{"formula": "monoclinic HfO2", "sg": "P21/c", "case": "Zr on Hf's site next to a vacancy of Hf", "xc": "r²SCAN", "remark": "the host may rearrange around Zr_Hf–v_Hf(-1)", "metastable transition level above valence band (-1/-2) [eV]": 1.35}